Simulation summary

ErPd2Sn in Fm-3m | r²SCAN | Er 5d projected DOS at the Fermi level (states/eV per Er atom): 0.50 | Pd 4d projected DOS at the Fermi level (states/eV per Pd atom): 0.27 | Sn 5s projected DOS at the Fermi level (states/eV per Sn atom): 0.032 | Sn 5p projected DOS at the Fermi level (states/eV per Sn atom): 0.53
ScRh4ZnAl2 in P4/mmm | r²SCAN | unscreened plasma frequency: 4.02 eV | root-mean-square Fermi velocity: 6.75 ×10⁵ m/s | product of resistivity and mean free path: 23.4 ×10⁻¹⁶ Ω m² | lowest plasma frequency ωp: 3.98 eV | ωp,max: 4.09 eV | ρλ product along the best axis: 21.9 ×10⁻¹⁶ Ω m²
Tl4NpF10 in C2/m | HSE06 | theoretical Eg: 0.78 eV
Ag2PS3 in P212121 | r²SCAN | energy above the ground-state hull: 0.0 meV/atom | cohesive energy per atom: 3.26 eV/atom | mass per unit volume: 4.60 g/cm³